Task: estimate the r2SCAN result for ZrTi$_{3}$O$_{8}$ (space group Pm) (under uniaxial strain of +2.4% in the [010] direction).
Answer: longest distance from Ti to its first shell of neighbours 2.063 Å and mean transverse strain -0.285 %

Task: estimate the r2SCAN result for Hf$_{2}$TiZr$_{6}$Ag$_{3}$ (space group Cmmm) ((001) plane strained biaxially by -1.5%).
Answer: longest distance from Ti to its first shell of neighbours 3.087 Å and strain normal to the (001) plane 1.802 %